DFT results

PrMo$_2$Si$_2$C [P4/mmm, no. 123]
functional: r2SCAN with the coupling to phonons
linear specific heat coefficient γ$_{el}$ (r2SCAN, incl. any SOC correction): 11.30 mJ/(mol K²)

ScV(PO$_4$)$_2$ [C2/m, no. 12]
functional: r2SCAN+U shifted to the HSE06 gap
optical absorption edge at 1 μm⁻¹ (direct transitions only): 4.89 eV
computed energy difference ΔE (absorption onset minus band gap): 1.46 eV
optical absorption edge at 10 μm⁻¹ (direct transitions only): 5.28 eV
α$_{direct}$ at λ = 589 nm: 0.00 per μm
η$_{max}$ of an ideal 0.5 μm thick solar cell (direct transitions only): 0.2 %

SrMgCo$_2$F$_8$ [P2/m, no. 10]
functional: r2SCAN+U
average Bader volume per Sr atom: 16.2 Å3
average Bader volume per Mg atom: 4.6 Å3
average Bader volume per Co atom: 9.9 Å3
average Bader volume per F atom: 14.5 Å3

Na4CdP2 [R-3m]
functional: r2SCAN+rVV10
average electron effective mass: 0.23 m0

RbMgRuBr$_6$ [P312, no. 149]
functional: r2SCAN+rVV10
formation energy: -1.16 eV atom⁻¹

BaMgCo$_2$F$_8$ [P$\bar{1}$, no. 2]
functional: r2SCAN+U
computed minimum direct band gap: 3.86 eV

Al$_2$Se$_3$ [P2$_1$/c, no. 14]
functional: r2SCAN+rVV10
average net Bader charge per Al atom: 2.22 e
average net Bader charge per Se atom: -1.48 e

La2PdSi3 [Pmm2], +3% biaxial strain in the (001) plane
functional: optB88-vdW
computed electronic band gap: 0.00 eV

LuAsP$_4$ [P2$_1$/m, no. 11]
functional: HSE06
computed electronic band gap: 0.77 eV

YPd5Al2 [I4/mmm]
functional: SevenNet-0 (machine-learned potential)
volume: 16.2 Å³ per atom

Lu$_2$SiAt$_2$ [R$\bar{3}$m, no. 166]
functional: r2SCAN+rVV10
energy above the hull (EAH): 0.0 meV per atom
crystal density: 8.32 g/cm3
formation enthalpy with spin-orbit coupling: -0.985 eV atom⁻¹
DOS at the Fermi level (SOC included): 0.08 per eV per atom

Rb2NiF4 [I4/mmm]
functional: r2SCAN+U
rms displacement of Rb along c at 298 K: 0.111 Å
298 K rms displacement ⟨u_⊥c²⟩^(1/2) of rubidium atoms: 0.115 Å
rms displacement of Ni along c at 298 K: 0.091 Å
298 K rms displacement ⟨u_⊥c²⟩^(1/2) of nickel atoms: 0.081 Å
rms displacement of F along c at 298 K: 0.113 Å
298 K rms displacement ⟨u_⊥c²⟩^(1/2) of fluorine atoms: 0.114 Å

ScRuNiIn [F$\bar{4}$3m, no. 216]
functional: LDA
lowest optical phonon frequency at Γ (imaginary shown as negative): 169.7 cm⁻¹

HfRh2Pt [P4/mmm]
functional: r2SCAN
average Bader volume per Hf atom: 11.5 Å3
average Bader volume per Rh atom: 15.8 Å3
average Bader volume per Pt atom: 18.2 Å3

In$_2$Ti$_2$O$_7$ [C2/m, no. 12], gap: HSE06, wavelength: 589, thickness: 500
functional: r2SCAN
computed Kane energy parameter of the lowest vertical band-to-band transition: 0.51 eV

SrFeZr$_2$N$_4$ [Cmcm, no. 63]
functional: r2SCAN
average net Bader charge per Sr atom: 1.47 e
average net Bader charge per Fe atom: 1.10 e
average net Bader charge per Zr atom: 2.22 e
average net Bader charge per N atom: -1.75 e

1L PdS$_2$ in contact with TaSe$_2$
functional: r2SCAN+rVV10
unrelaxed W$_{sep}$: 0.286 J m-2
monolayer–substrate separation: 3.169 Å
contact work function: 5.602 eV
ΔE$_{vac}$ on adding the sheet: -0.159 eV

Ti$_3$Ni$_4$Al [P4/mmm, no. 123]
functional: r2SCAN
B$_0$: 174 GPa

Cs$_2$PbBrCl$_3$ [I4mm, no. 107]
functional: r2SCAN+rVV10
conduction-band density-of-states effective mass: 0.87 m0
electron effective density of states (Nc) at 300 K: 2e+19 cm^-3
spacing of the two lowest CBs: 0.00 eV
hole mass: 0.38 m0
valence band DOS mass: 1.1 m0
effective density of states at the valence band edge at 300 K: 2.9e+19 cm^-3

arsenopyrite-type RuSbS, fluorine dopant on a sulfur site (FS), optimal growth conditions for forming the defect
functional: r2SCAN with HSE06 band edges
E$_f$(q = +1, E$_F$ = E$_{VBM}$): 1.46 eV
E$_f$(q = 0, E$_F$ = E$_{VBM}$): 2.08 eV
E$_f$(q = -1, E$_F$ = E$_{VBM}$): 2.96 eV

Ca$_2$PdGe [Amm2, no. 38]
functional: r2SCAN
plasma energy: 3.49 eV
Fermi velocity v$_F$ (rms): 4.60 ×10⁵ m/s
electrical resistivity times electron MFP: 20.5 ×10⁻¹⁶ Ω m²
minimum plasma frequency: 2.03 eV
ħω_p (max): 5.11 eV
best-axis ρλ: 10.5 ×10⁻¹⁶ Ω m²

Ga$_7$BN$_8$ [Cm, no. 8], antisite boron on the nitrogen sublattice (BN), 4b lattice site, (x, y, z) = (0.08, 0.28, 0.53), growth limit where this defect forms most easily
functional: r2SCAN with HSE06 band edges
remark: further charges may be stable
defect formation energy at mid-gap: 4.45 eV

Sn(SO$_3$)$_2$ [P2$_1$/c, no. 14], oxygen vacancy (VO), Wyckoff 4e, fractional coordinates (0.27, 0.16, 0.21), defect formation energy minimized over allowed chemical potentials
functional: r2SCAN with HSE06 band edges
defect formation energy at mid-gap: 1.58 eV

Ca$_2$Pd$_2$Ga [C2/c, no. 15], neutral calcium vacancy (VCa), under calcium-rich conditions
functional: r2SCAN
energy of formation: 2.50 eV

Pb$_2$In$_2$S$_3$Po$_2$ [P$\bar{3}$m1, no. 164]
functional: HSE06
computed electronic band gap: 0.00 eV

Pt$_3$Ni$_2$ [C2/m, no. 12]
functional: LDA+SOC
net magnetization: 0.23 μ_B/atom

Mg3Ni4P4 [Immm]
functional: r2SCAN
interband part of Im ε(ω) at a photon energy of 0.5 eV: 26
interband part of Im ε(ω) at a photon energy of 0.75 eV: 14
interband part of Im ε(ω) at a photon energy of 1 eV: 16
interband part of Im ε(ω) at a photon energy of 1.25 eV: 11
interband part of Im ε(ω) at a photon energy of 1.5 eV: 13
interband part of Im ε(ω) at a photon energy of 2 eV: 16

β-Si3N4 [P63/m], Ge on Si's site next to P on Si's site
functional: r2SCAN
remark: Ge_Si–P_Si(-3) has rearranged away from the named sites; some electrons of Ge_Si–P_Si(-3) may be the host's own
binding energy for Ge$_\text{Si}^{2-}$ + P$_\text{Si}^{-}$ → (Ge$_\text{Si}$–P$_\text{Si}$)$^{3-}$ (positive means attraction): -0.49 eV

GaAs covered by amorphous Al$_{0.8}$Tm$_{0.2}$O$_{1.5}$
functional: r2SCAN with hybrid band edges
remark: a learned potential made the glass; this method failed its lab check; 4f levels left out
conduction-edge offset (Al$_{0.8}$Tm$_{0.2}$O$_{1.5}$ minus GaAs): 2.461 eV
valence-edge offset (barrier for holes from GaAs into Al$_{0.8}$Tm$_{0.2}$O$_{1.5}$): 3.223 eV

BiGaIr2S6 (bismuth gallium iridium sulfide) [P21/m]
functional: r2SCAN
n(Bi 6s) per atom summed over filled states: 1.9
occupied Bi 6s band centre relative to the VBM: -10.85 eV
n(Bi 6p) per atom summed over filled states: 2.2
n(Ga 4s) per atom summed over filled states: 1.0
occupied Ga 4s band centre relative to the VBM: -7.72 eV
n(Ga 4p) per atom summed over filled states: 1.6

Na$_3$HoSc$_2$Se$_6$ [C2/m, no. 12]
functional: r2SCAN
formation energy: -1.89 eV atom⁻¹

C$_5$H$_4$CaN$_2$O$_5$ [P2$_1$/c, no. 14]
functional: r2SCAN+rVV10
second-order elastic constant C$_{46}$: 9.1 GPa